Calculated properties

| Crystal | Space group | Theory | Result |
|---|---|---|---|
| Y-Ni-Ag-In compound Y3NiAg2In3 | P-62m | r2SCAN meta-GGA | electrons per atom (filled shells, In 5s) 1.2; band centre from the Fermi level (filled shells, In 5s) -5.79 eV; electrons per atom (filled shells, In 5p) 2.5; band centre from the Fermi level (filled shells, In 5p) -2.37 eV |
| K2CeUTe4 | P2/m | r2SCAN+rVV10 | electrons per atom (filled shells, U 5f) 3.2; band centre from the valence band top (filled shells, U 5f) -0.19 eV; electrons per atom (filled shells, Te 5s) 1.7; band centre from the valence band top (filled shells, Te 5s) -11.05 eV; electrons per atom (filled shells, Te 5p) 4.7; band centre from the valence band top (filled shells, Te 5p) -2.65 eV |